Calculated properties

Formula, Space group, Case, Method, Remark, Result
WTiRuNi, "Pmmm, no. 47", -, DFT (r2SCAN), -, "density of states N(E) averaged over approximately EF ± 0.2 eV 0.884 states/eV per atom; average vF 4.315 10⁵ m/s; Drude ħω_p (rms average over x, y and z) 6.234 eV; direction-averaged ρλ 6.305 10⁻¹⁶ Ω m²"
RaPoI, Immm, -, r2SCAN shifted to the HSE06 gap with spin–orbit coupling, -, computed blueshift of the absorption onset from the bandgap 0.90 eV; direct absorption onset at α = 10 μm⁻¹ 1.72 eV; maximum theoretical PV efficiency for a 0.5-micrometer-thick absorber (direct absorption only) 9.3 %
ScIr2Ga, "P4/mmm, no. 123", -, DFT (r2SCAN), -, real part ε1 of the complex permittivity for 633 nm light 10; Im(ε) at 633 nm 23
Ca2CuIrO6, "C2/m, no. 12", -, DFT (r2SCAN), -, "linear pressure coefficient of Eg 26.0 meV/GPa; computed volume deformation potential of the band gap aV -2.17 eV; computed dE_g^dir/d ln V -2.29 eV; normalized volume derivative of the magnetic moment, (V/M)(dM/dV) 0.01; bulk modulus 83.3 GPa"
Li3Sc2USe6, "C2/m, no. 12", -, DFT (r2SCAN), -, shortest Li–Se bond length 2.70 angstrom; shortest Sc–Se bond length 2.74 angstrom; shortest U–Se bond length 2.90 angstrom
V11Co, "Immm, no. 71", [001] axis strained uniaxially by +2.4%, optB86b-vdW, -, computed band-gap energy 0.00 eV
ordered Sc0.75In0.25N, "P4/mmm, no. 123", -, PBEsol on HSE06 bands with spin–orbit coupling, doubtful, "mean transverse hole mobility μh (⊥ loading axis, T = 300 K) 255.7 cm² V⁻¹ s⁻¹"
Nb4Co5Bi5, "I-4, no. 82", -, DFT (r2SCAN), -, bulk-to-shear modulus ratio 2.01; longitudinal sound velocity 4.63 km/s; speed of sound (transverse waves) 2.53 km/s; average speed of sound 2.82 km/s; Debye temp. 313 K; minimum lattice thermal conductivity 0.75 W/mK